Simulation summary

We ran r2SCAN meta-GGA on intermetallic EuRhGa3 in Cmcm and found that its ρ_calc is 8.07 g/cm3, its E_coh is 3.92 eV/atom and its density of states at the Fermi energy is 0.75 per eV per atom. We ran r2SCAN meta-GGA on yttrium nickel silicide (Y2NiSi3) in C2221 and found that its ρ_calc is 4.83 g/cm3, its decomposition energy ΔEd (compound minus competing phases) is 15 meV atom⁻¹, its E_coh is 5.37 eV/atom and its density of states at the Fermi energy is 0.37 per eV per atom. We ran r2SCAN meta-GGA on barium boride (BaB6) in Pm-3m and found that its ρ_calc is 4.32 g/cm3, its decomposition energy ΔEd (compound minus competing phases) is -503 meV atom⁻¹, its E_coh is 6.10 eV/atom and its density of states at the Fermi energy is 0.01 per eV per atom. When it is measured, the density is 4.36 g/cm³ (cubic, 289 K). When Br1 Cl1 Ir2 Se2 in Pmm2 is calculated with r2SCAN+rVV10, the ρ_calc is 8.22 g/cm3 and the E_coh is 4.32 eV/atom. When MgMn4GeAs2 in Aem2 is calculated with r2SCAN meta-GGA, the ρ_calc is 4.75 g/cm3, the decomposition energy ΔEd (compound minus competing phases) is 54 meV atom⁻¹ and the E_coh is 3.39 eV/atom. When intermetallic SrLa3 in Pm-3m is calculated with DFT (PBEsol), the ρ_calc is 5.633 g/cm3, the average nearest-neighbor distance is 3.746 Å, the a is 5.297 Å, the mean Sr–neighbor distance (12 nearest neighbors) is 3.746 Å and the mean La–neighbor distance (12 nearest neighbors) is 3.746 Å. We ran DFT (PBEsol) on F1 I3 K4 in Pm-3m and found that its ρ_calc is 2.935 g/cm3, its average nearest-neighbor distance is 3.401 Å, its a is 6.802 Å, its mean I–neighbor distance (6 nearest neighbors) is 3.401 Å and its mean F–neighbor distance (6 nearest neighbors) is 3.401 Å. We ran r2SCAN+rVV10 on Cl2 N1 Zr2 in P-3m1 and found that its ρ_calc is 4.97 g/cm3, its decomposition energy ΔEd (compound minus competing phases) is -3 meV atom⁻¹, its E_coh is 5.91 eV/atom and its density of states at the Fermi energy is 0.21 per eV per atom. We ran r2SCAN meta-GGA on Zr11Ni8 in Immm and found that its ρ_calc is 7.29 g/cm3, its decomposition energy ΔEd (compound minus competing phases) is 34 meV atom⁻¹, its E_coh is 5.60 eV/atom and its density of states at the Fermi energy is 0.74 per eV per atom. We ran r2SCAN meta-GGA on NaScGe2O6 in C2/c and found that its ρ_calc is 4.13 g/cm3, its decomposition energy ΔEd (compound minus competing phases) is -29 meV atom⁻¹ and its E_coh is 5.42 eV/atom. When Ba2HfTiO6 in Amm2 is calculated with r2SCAN meta-GGA, the ρ_calc is 7.13 g/cm3, the decomposition energy ΔEd (compound minus competing phases) is 3 meV atom⁻¹ and the E_coh is 6.74 eV/atom. We ran r2SCAN+U on sodium iron chloride (Na2FeCl4) in I41/amd and found that its ρ_calc is 2.47 g/cm3 and its decomposition energy ΔEd (compound minus competing phases) is 34 meV atom⁻¹.